First-principles data

Ti4Ru3Cu [Pmmm, No. 47], on the lattice of Ti4Co3Cu by r²SCAN => lowest q = 0 optical phonon frequency ν_opt (minus sign if imaginary) 78.72 cm⁻¹
Ti2Pt2GeSn [R3m] by r2SCAN+D3(BJ)-ATM => lowest q = 0 optical phonon frequency ν_opt (minus sign if imaginary) 83.58 cm⁻¹, average electronic part of the relative permittivity 17.96, n_∞ (orientational average) 4.238
β-mercuric iodide, at 0.5 GPa by r2SCAN+D3(BJ) => lowest q = 0 optical phonon frequency ν_opt (minus sign if imaginary) 12.52 cm⁻¹
NaBa2SbO [P4/mmm] by GGA-PBEsol => lowest q = 0 optical phonon frequency ν_opt (minus sign if imaginary) 51.92 cm⁻¹
Y2ZnSnN4 [Pm, No. 6] by MACE-MPA-0+D3(BJ) (machine-learned potential) => lowest q = 0 optical phonon frequency ν_opt (minus sign if imaginary) 62.08 cm⁻¹
rhombohedral graphite (carbon), +2% uniaxial strain along [11-20] by r2SCAN+rVV10 => lowest q = 0 optical phonon frequency ν_opt (minus sign if imaginary) 880.9 cm⁻¹
Ga2PSb [R3m, No. 160] by r²SCAN => lowest q = 0 optical phonon frequency ν_opt (minus sign if imaginary) 60.86 cm⁻¹, average lattice thermal conductivity at 300 K 24.83 W/m-K, in-plane (⊥ c) lattice thermal conductivity at 300 K 25.83 W/m-K, c-axis lattice thermal conductivity at 300 K 22.81 W/m-K, orientation-averaged phonon thermal conductivity at 300 K for isotopically pure material 25.58 W/m-K
BaCdPt2In [F222, No. 22] by GGA-PBEsol (remark: doubtful: it relaxed to a cell whose proportions differ from the given one's by over 8%) => lowest q = 0 optical phonon frequency ν_opt (minus sign if imaginary) 70.09 cm⁻¹
W5Ag [Cmmm, No. 65], +2% biaxial strain in the (001) plane, other dimensions held by EAM (force field) => lowest q = 0 optical phonon frequency ν_opt (minus sign if imaginary) 110.0 cm⁻¹
SrRuTeO6 [P312, No. 149] by BEEF-vdW => lowest q = 0 optical phonon frequency ν_opt (minus sign if imaginary) 117.0 cm⁻¹
Rb2MnCl5Br [I4mm, No. 107] by GGA-PBEsol => lowest q = 0 optical phonon frequency ν_opt (minus sign if imaginary) 40.91 cm⁻¹
cubic perovskite potassium tantalate, started as P4mm by r²SCAN (remark: doubtful) => lowest q = 0 optical phonon frequency ν_opt (minus sign if imaginary) 47.23 cm⁻¹
CaTi2O5 [C2] by MACE-MPA-0 (machine-learned potential) => lowest q = 0 optical phonon frequency ν_opt (minus sign if imaginary) -76.52 cm⁻¹
Cu2Al2SeS3 [C2] by r²SCAN => lowest q = 0 optical phonon frequency ν_opt (minus sign if imaginary) 75.18 cm⁻¹
LaBrClI [Pm], +3.38% shear strain between [100] and [010] by SevenNet-l3i5 (machine-learned potential) => lowest q = 0 optical phonon frequency ν_opt (minus sign if imaginary) 49.60 cm⁻¹
strontium aluminate (SrAl2O4) [Pnma, No. 62], at 10 GPa by GGA-PBEsol => lowest q = 0 optical phonon frequency ν_opt (minus sign if imaginary) 112.7 cm⁻¹, average electronic part of the relative permittivity 3.669, n_∞ (orientational average) 1.915 [experiment: SrAl2O4 (P21) at ambient pressure: refractive index = 1.663 (at 589 nm, greatest principal value)]
TiRuCN [P-3m1, No. 164] by PET-MAD-S 1.6 (machine-learned potential) => lowest q = 0 optical phonon frequency ν_opt (minus sign if imaginary) -165.0 cm⁻¹
BaMgCu2 [R-3m] by SOGGA => lowest q = 0 optical phonon frequency ν_opt (minus sign if imaginary) 64.76 cm⁻¹
Sn3SeS [Cmcm, No. 63] by GGA-PBEsol => lowest q = 0 optical phonon frequency ν_opt (minus sign if imaginary) -55.30 cm⁻¹
LaNiGe2 [R-3m, No. 166] by LDA => lowest q = 0 optical phonon frequency ν_opt (minus sign if imaginary) 127.2 cm⁻¹
Ca6Bi3IBr2 [C2/m] by GGA-PBEsol => lowest q = 0 optical phonon frequency ν_opt (minus sign if imaginary) 20.73 cm⁻¹
Ba2ZrSnO6 [Fm-3m, No. 225], at 4 GPa by r²SCAN => lowest q = 0 optical phonon frequency ν_opt (minus sign if imaginary) 72.19 cm⁻¹, average lattice thermal conductivity at 300 K 9.463 W/m-K, orientation-averaged phonon thermal conductivity at 300 K for isotopically pure material 9.606 W/m-K
LiRh2NiC [P4/mmm, No. 123] by HSE => lowest q = 0 optical phonon frequency ν_opt (minus sign if imaginary) -42.09 cm⁻¹
Be2SnGeAs4 [I-4, No. 82], +1% biaxial strain in the (001) plane by r²SCAN => lowest q = 0 optical phonon frequency ν_opt (minus sign if imaginary) 93.25 cm⁻¹